DFT results

Crystal  Symmetry  Functional  Remark  Result
Ga₂MgSiAs₄  I4̄2m, no. 121  r²SCAN + spin-orbit coupling  -  intrinsic Seebeck coefficient at 600 K with DOS scattering -892 μV K⁻¹; intrinsic Seebeck coefficient at 900 K with DOS scattering -620 μV K⁻¹
In3AsP2  Cc  HSE06 + spin-orbit coupling  -  intrinsic Seebeck coefficient at 600 K with DOS scattering -840 μV K⁻¹; intrinsic Seebeck coefficient at 900 K with DOS scattering -548 μV K⁻¹
Nb₃CuO₈  P2₁/c, no. 14  r²SCAN + spin-orbit coupling  The undoped crystal's own electrons and holes change the coefficient by 10 μV/K or more up to 10¹⁹ per cm³ at 600 K and up to 10²⁰ at 900 K, and the second set's often at heavier doping and lower temperature too. Those values, of which some even have their sign reversed, hang on the gap, and on giving electrons and holes the same relaxation time. r2SCAN usually makes a gap too narrow. HSE06 gives these bands a gap of 1.76 eV; The holes are so heavy that they may hop rather than move in bands, which the calculation assumes  intrinsic Seebeck coefficient at 600 K with DOS scattering -339 μV K⁻¹; intrinsic Seebeck coefficient at 900 K with DOS scattering -266 μV K⁻¹
beryllium diphosphide (BeP₂)  P2₁/c, no. 14  r²SCAN + spin-orbit coupling  -  intrinsic Seebeck coefficient at 600 K with DOS scattering 58 μV K⁻¹; intrinsic Seebeck coefficient at 900 K with DOS scattering 38 μV K⁻¹
CuBaAs  P6₃/mmc, no. 194  HSE06 + spin-orbit coupling  -  intrinsic Seebeck coefficient at room temperature with DOS scattering 192 μV K⁻¹; intrinsic Seebeck coefficient at 600 K with DOS scattering 111 μV K⁻¹; intrinsic Seebeck coefficient at 900 K with DOS scattering 91 μV K⁻¹